Computed values

monoclinic CdVO3F (space group #11) | r2SCAN | zz component of the F electric-field-gradient tensor in its principal axis system -7.08 ×10²¹ V/m² | (Vxx − Vyy)/Vzz at the F site 0.65